First-principles data

According to r2SCAN+rVV10, Ti3ScN5 [Cm] has a unit cell volume of 194.8 Å³ and a number of atoms in the cell of 18.

At the r2SCAN level, CdCa2Sb2 [Pnma] shows a unit cell volume (Z = 4) of 599.7 Å³.